| formula | symmetry | case | method | remark | result | experiment |
|---|---|---|---|---|---|---|
| ZrAl2Er2Ba5O13 | P63/mmc, No. 194 | - | r²SCAN | - | electron density of states mass 0.98 m_e; effective density of conduction states at 300 K 2.5e+19 per cm³; distance to the next conduction band 0.00 eV; hole mass 3.1 m_e; hole density of states mass 3.6 m_e; effective density of valence states at 300 K 1.7e+20 per cm³ | - |
| PbTiO3 | P2/c | - | r²SCAN | - | electronic permittivity 4.47; ionic permittivity 11.2; refractive index 2.11; birefringence 0.177; reflectance below the gap 0.128; electronic polarisability 10.9 Å³ per formula unit | PbTiO3 (P4mm): electronic permittivity = 7 (300 K); PbTiO3 (tetragonal, P4mm): refractive index = 2.75 (at 589 nm) |
| BaO10 | P4/mcc, No. 124 | - | GGA-PBEsol | - | strongest infrared line 1182 cm-1; strongest infrared line's intensity 2760 km/mol; total infrared intensity 3544 km/mol; highest polar longitudinal frequency 1261 cm-1 | - |
| zinc-blende GaAs | - | diffusion of interstitial Mn, charge state +2, unpaired electrons: 5 | RPA+ on HSE06's orbitals | - | migration barrier (in all three dimensions) 0.77 eV | - |
| MnB | I41/amd, No. 141 | - | r²SCAN | - | largest atomic moment 2.25 μB; magnetisation 1.52 T; size of the spin polarisation at Fermi level 6 %; lead of parallel spins over the best other order 11 meV per magnetic atom | MnB (Pnma): saturation moment per atom = 0.97 μB (0 K) |
| Hf2SiN | P63/mmc, No. 194 | - | MACE-MPA-0 (machine-learned potential) | - | lowest optical phonon at the zone centre (negative if imaginary) 58.76 cm⁻¹ | - |
| ScHfTa2Nb2O3N7 | Cm | - | r²SCAN | - | theoretical band gap 1.60 eV | - |
| CuInGeS4 | I-4 | - | GGA-PBEsol | - | lowest optical phonon at the zone centre (negative if imaginary) 83.85 cm⁻¹ | - |
| Sc2Se5O13 | P-1, No. 2 | - | r²SCAN | - | bulk modulus 29 GPa | - |
| Mo3ScZnO8 | Cc, No. 9 | - | r2SCAN+U | - | net magnetic moment 0.00 μB/atom | - |
| In4S3 | Pnnm, No. 58 | positive charge carriers (holes) | r2SCAN with spin–orbit coupling | The undoped crystal's own electrons and holes change the coefficient by 10 μV/K or more up to 10¹⁸ per cm³ at 900 K, and the second set's often at heavier doping and lower temperature too. Those values hang on the gap, and on giving electrons and holes the same relaxation time. r2SCAN usually makes a gap too narrow. HSE06 gives these bands a gap of 1.03 eV | Seebeck coefficient at 900 K (doping 1e+18 per cm³) 370 μV/K; Seebeck coefficient at 900 K (doping 1e+19 per cm³) 392 μV/K; Seebeck coefficient at 900 K (doping 1e+20 per cm³) 213 μV/K; Seebeck coefficient at 900 K (doping 1e+21 per cm³) 73 μV/K | - |
| HfRh4Zn2Al | P4/mmm | - | r²SCAN | - | bulk modulus 203 GPa | - |
| C15H11FO | P-1, No. 2 | - | r2SCAN+rVV10 | - | theoretical least direct gap 2.44 eV | - |
| W2C(010) (Pbcn) contact to Ca2V2O7(100) (P-1) | - | - | r2SCAN+rVV10 with HSE06 band edges | this method failed a lab check: a barrier's change between two metals on one substrate | electron barrier 0.997 eV; hole barrier 3.51 eV | - |
| Sc4GaC2Sb | P-6m2 | - | r²SCAN | - | elastic constant (C11) 199 GPa; elastic constant (C12) 66.6 GPa; elastic constant (C13) 42.3 GPa; elastic constant (C33) 207 GPa; elastic constant (C44) 59.7 GPa | - |
| Bi2PdCaO6 | R3, No. 146 | - | r²SCAN | - | lowest optical phonon at the zone centre (negative if imaginary) 65.88 cm⁻¹; mean electronic relative permittivity 6.761; long-wavelength refractive index (mean over directions) 2.600 | - |